r2SCAN run on Ni₂Rh₄IrPt₂ [No. 12] finished: Ni 3d projected DOS at the Fermi level (states/eV per Ni atom) = 1.22, Rh 4d projected DOS at the Fermi level (states/eV per Rh atom) = 1.14, Ir 5d projected DOS at the Fermi level (states/eV per Ir atom) = 1.29, Pt 5d projected DOS at the Fermi level (states/eV per Pt atom) = 0.74
r2SCAN run on Ca₃Au₈Bi [No. 156] finished: Ca 3d projected DOS at the Fermi level (states/eV per Ca atom) = 0.24, Au 5d projected DOS at the Fermi level (states/eV per Au atom) = 0.069, Bi 6s projected DOS at the Fermi level (states/eV per Bi atom) = 0.030, Bi 6p projected DOS at the Fermi level (states/eV per Bi atom) = 0.50
r2SCAN+rVV10 run on Hf4SiTe5 [C2/m] finished: Hf 5d projected DOS at the Fermi level (states/eV per Hf atom) = 0.68, Si 3p projected DOS at the Fermi level (states/eV per Si atom) = 0.073, Te 5s projected DOS at the Fermi level (states/eV per Te atom) = 0.004, Te 5p projected DOS at the Fermi level (states/eV per Te atom) = 0.19
r2SCAN run on Au₄InGaSn₂ [No. 74] finished: Au 5d projected DOS at the Fermi level (states/eV per Au atom) = 0.088, In 5s projected DOS at the Fermi level (states/eV per In atom) = 0.14, In 5p projected DOS at the Fermi level (states/eV per In atom) = 0.43, Ga 4s projected DOS at the Fermi level (states/eV per Ga atom) = 0.10, Ga 4p projected DOS at the Fermi level (states/eV per Ga atom) = 0.56, Sn 5s projected DOS at the Fermi level (states/eV per Sn atom) = 0.096
r2SCAN+rVV10 run on CaMgBi₂ [No. 129] finished: Ca 3d projected DOS at the Fermi level (states/eV per Ca atom) = 0.30, Bi 6s projected DOS at the Fermi level (states/eV per Bi atom) = 0.013, Bi 6p projected DOS at the Fermi level (states/eV per Bi atom) = 0.30
r2SCAN run on Zr₆MnAg [No. 139] finished: Zr 4d projected DOS at the Fermi level (states/eV per Zr atom) = 0.89, Mn 3d projected DOS at the Fermi level (states/eV per Mn atom) = 0.68, Ag 4d projected DOS at the Fermi level (states/eV per Ag atom) = 0.048
r2SCAN+rVV10 run on Y₈CP₃Te₄ [No. 166] finished: Y 4d projected DOS at the Fermi level (states/eV per Y atom) = 0.58, C 2p projected DOS at the Fermi level (states/eV per C atom) = 0.081, P 3p projected DOS at the Fermi level (states/eV per P atom) = 0.071, Te 5s projected DOS at the Fermi level (states/eV per Te atom) = 0.005, Te 5p projected DOS at the Fermi level (states/eV per Te atom) = 0.093
r2SCAN run on La₃In₂Al₂ [No. 12] finished: La 5d projected DOS at the Fermi level (states/eV per La atom) = 1.01, La 4f projected DOS at the Fermi level (states/eV per La atom) = 0.065, In 5s projected DOS at the Fermi level (states/eV per In atom) = 0.018, In 5p projected DOS at the Fermi level (states/eV per In atom) = 0.43, Al 3p projected DOS at the Fermi level (states/eV per Al atom) = 0.27
r2SCAN run on Ni5Ga2Sb [I4/mmm] finished: Ni 3d projected DOS at the Fermi level (states/eV per Ni atom) = 0.53, Ga 4s projected DOS at the Fermi level (states/eV per Ga atom) = 0.028, Ga 4p projected DOS at the Fermi level (states/eV per Ga atom) = 0.21, Sb 5s projected DOS at the Fermi level (states/eV per Sb atom) = 0.038, Sb 5p projected DOS at the Fermi level (states/eV per Sb atom) = 0.35
r2SCAN run on YScMg3 [P-1] finished: Y 4d projected DOS at the Fermi level (states/eV per Y atom) = 1.36, Sc 3d projected DOS at the Fermi level (states/eV per Sc atom) = 1.48
r2SCAN+rVV10 run on Y₆SnAs₂Se₃ [No. 12] finished: Y 4d projected DOS at the Fermi level (states/eV per Y atom) = 0.47, Sn 5s projected DOS at the Fermi level (states/eV per Sn atom) = 0.003, Sn 5p projected DOS at the Fermi level (states/eV per Sn atom) = 0.21, As 4s projected DOS at the Fermi level (states/eV per As atom) = 0.003, As 4p projected DOS at the Fermi level (states/eV per As atom) = 0.064, Se 4p projected DOS at the Fermi level (states/eV per Se atom) = 0.065
r2SCAN run on Y₂Au₂Ga₃ [No. 12] finished: Y 4d projected DOS at the Fermi level (states/eV per Y atom) = 0.47, Au 5d projected DOS at the Fermi level (states/eV per Au atom) = 0.077, Ga 4s projected DOS at the Fermi level (states/eV per Ga atom) = 0.028, Ga 4p projected DOS at the Fermi level (states/eV per Ga atom) = 0.24
r2SCAN run on FeNiPt₂ [No. 123] finished: Fe 3d projected DOS at the Fermi level (states/eV per Fe atom) = 0.51, Ni 3d projected DOS at the Fermi level (states/eV per Ni atom) = 0.72, Pt 5d projected DOS at the Fermi level (states/eV per Pt atom) = 0.31
r2SCAN run on LaZnGeO [No. 129] finished: La 5d projected DOS at the Fermi level (states/eV per La atom) = 0.12, La 4f projected DOS at the Fermi level (states/eV per La atom) = 0.044, Zn 3d projected DOS at the Fermi level (states/eV per Zn atom) = 0.027, Ge 4s projected DOS at the Fermi level (states/eV per Ge atom) = 0.010, Ge 4p projected DOS at the Fermi level (states/eV per Ge atom) = 0.89, O 2p projected DOS at the Fermi level (states/eV per O atom) = 0.038
r2SCAN run on La₁₂Ni₅Al [No. 71] finished: La 5d projected DOS at the Fermi level (states/eV per La atom) = 0.90, La 4f projected DOS at the Fermi level (states/eV per La atom) = 0.096, Ni 3d projected DOS at the Fermi level (states/eV per Ni atom) = 0.24, Al 3p projected DOS at the Fermi level (states/eV per Al atom) = 0.46
r2SCAN run on Zr₄CN₃ [No. 166] finished: Zr 4d projected DOS at the Fermi level (states/eV per Zr atom) = 0.46, C 2p projected DOS at the Fermi level (states/eV per C atom) = 0.10, N 2p projected DOS at the Fermi level (states/eV per N atom) = 0.11